First-principles data

r2SCAN meta-GGA gives Ag1 Ba1 Ga1 Sn2 [I4mm] a conventional cell volume of 266.4 Å³ and a number of atoms in the cell of 10.
r2SCAN meta-GGA predicts that BaY2O4 [Pnma] has a conventional cell volume (Z = 4) of 436.2 Å³ and a volume per atom of 15.58 Å³.
r2SCAN meta-GGA gives Ba1 F1 Na1 S1 [P4/nmm] a conventional cell volume of 180.5 Å³, a number of atoms in the cell of 8 and a volume per atom of 22.56 Å³.
DFT (PBEsol) gives P4 S1 Y5 [Immm] a conventional cell volume (Z = 2) of 434.0 Å³ and a volume per atom of 21.70 Å³.
r2SCAN+U gives ditungsten pentoxide [P2/m] a conventional cell volume of 188.3 Å³, a number of atoms in the cell of 14 and a volume per atom of 13.45 Å³.
r2SCAN meta-GGA gives Ge3 Hf1 Mn1 V2 Zr2 [Pmmn] a conventional cell volume (Z = 2) of 306.0 Å³.
r2SCAN meta-GGA gives dysprosium(III) oxide [R-3c] a conventional cell volume (hexagonal axes) of 435.0 Å³ and a number of atoms in the cell of 30.
PET-MAD-S 1.6 (machine-learned potential) predicts that Au1 C4 Cs3 N4 [R3c] has a conventional cell volume (hexagonal axes, 72 atoms) of 1807 Å³.
r2SCAN meta-GGA gives EuMnO2 [P4/mmm] a conventional cell volume of 52.60 Å³ and a number of formula units Z of 1.
HSE06 hybrid DFT gives Cs2Mg2SbBi [P4mm] a conventional cell volume of 226.6 Å³ and a number of atoms in the cell of 6.
r2SCAN meta-GGA gives Al1 B1 Hf1 O5 [Cc] a conventional cell volume (Z = 8) of 650.2 Å³.
DFT (PBEsol) gives CZGSe [Ama2] a conventional cell volume (Z = 4) of 688.4 Å³ and a volume per atom of 21.51 Å³.
DFT (PBEsol) gives LiCuB2C2 [Imm2] a conventional cell volume (Z = 4) of 193.2 Å³.
r2SCAN meta-GGA predicts that Al2 Dy3 [P42/mnm] has a conventional cell volume (20 atoms) of 512.2 Å³.
r2SCAN meta-GGA gives Hf4 N4 V1 Zr1 [Cm] a conventional cell volume (20 atoms) of 267.2 Å³.
r2SCAN meta-GGA predicts that antiperovskite Ti3InC [Pm-3m] has a conventional cell volume of 75.85 Å³ and a number of formula units Z of 1.
HSE06 hybrid DFT gives Cr1 Cu1 F6 [P-1] a conventional cell volume of 102.9 Å³ and a number of atoms in the cell of 8.
r2SCANh predicts that B1 In7 La24 O48 [Cm] has a conventional cell volume (160 atoms) of 2592 Å³ and a volume per atom of 16.20 Å³.
DFT (PBEsol) gives roquesite (copper indium sulfide) a conventional cell volume (Z = 4) of 333.0 Å³.
DFT-LDA gives fcc nickel a conventional cell volume of 40.00 Å³, a number of atoms in the cell of 4 and a volume per atom of 9.999 Å³.
DFT (PBE) gives Ag1 As1 Se2 [P3m1] a conventional cell volume (Z = 1) of 111.4 Å³ and a volume per atom of 27.84 Å³.
r2SCAN+rVV10 gives As3 Ca3 Ga1 [Pnma] a conventional cell volume of 676.8 Å³ and a number of atoms in the cell of 28.
r2SCAN meta-GGA gives SrI2 [Pbca] a conventional cell volume (Z = 8) of 1025 Å³.
revTPSS gives rock-salt SnSe [Fm-3m] a conventional cell volume (Z = 4) of 214.9 Å³.
DFT (PBEsol) gives Al4 Ir2 Mn1 Ni1 [Cmmm] a conventional cell volume (Z = 4) of 408.1 Å³.
DFT-LDA gives WMoS4 [P-6m2] a conventional cell volume of 102.6 Å³, a number of formula units Z of 1 and a volume per atom of 17.10 Å³.
SevenNet-l3i5 (machine-learned potential) predicts that Cd3 Hg3 S1 Te5 [Pmmm] has a conventional cell volume (12 atoms) of 335.1 Å³.
r2SCAN meta-GGA gives Be1 Se3 Zn2 [P3m1] a conventional cell volume (6 atoms) of 125.4 Å³.
optB88-vdW gives C2 Nb2 W1 [R3m] a conventional cell volume (hexagonal axes, 15 atoms) of 188.9 Å³.
r2SCAN+rVV10 gives Bi1 In1 O2 [P21/m] a conventional cell volume (16 atoms) of 266.9 Å³.
SevenNet-l3i5 (machine-learned potential) gives Co4 Eu1 P3 [P4/mmm] a conventional cell volume of 111.9 Å³ and a number of atoms in the cell of 8.
DFT (PBEsol) predicts that C4 Ge4 Si3 Sn5 [Cm] has a conventional cell volume of 603.6 Å³, a number of formula units Z of 2 and a volume per atom of 18.86 Å³.